Simulation summary

When PrHo3S6 (space group P21/m) is calculated with DFT-HSE06, the high-frequency dielectric constant is 6.04, the refractive index (RI) is 2.46, the optical anisotropy Δn is 0.038, the normal-incidence reflectance below the band gap is 0.178 and the electronic dipole polarizability is 35.2 Å³ per formula unit.
When RbBaPS4 (space group Pnma) is calculated with r²SCAN+rVV10, the root mean square displacement (RMSD) of P along the crystallographic a axis at 298 K is 0.125 angstrom, the √⟨u_b²⟩ of P at 298 K is 0.106 angstrom, the u_rms,∥c(P, 298 K) is 0.112 angstrom, the root mean square displacement (RMSD) of S along the crystallographic a axis at 298 K is 0.149 angstrom, the √⟨u_b²⟩ of S at 298 K is 0.139 angstrom and the u_rms,∥c(S, 298 K) is 0.134 angstrom.